Computed values

Within SOGGA, In4AlAs2Sb3 (Imm2) is found to have a conventional cell volume of 609.9 Å³ and a number of formula units Z of 2.